Within r2SCAN, Zr5Ga2Bi2 (Cmce) is found to have a bare intraband plasma frequency ħω_p of 2.28 eV, a minimum unscreened plasma energy over polarizations of 2.05 eV, a lowest bulk plasmon energy of 16.38 eV, a solar absorptivity of the opaque material of 50 %, a visible light transmittance of a 10 nm film of 29 % and an energy width ΔE of the hyperbolic window of 0.00 eV.